## TmNi2OsBe2 (Cmmm), species: Mg, start: crystal
LDA results
remark: the crystal is unstable
−ΔE for reaction with Mg(s): 0.32 eV per Mg atom

## Zr3NbO (Pm-3m)
r²SCAN results
remark: the crystal is unstable
−ΔE for reaction with Mg(s): 0.12 eV per Mg atom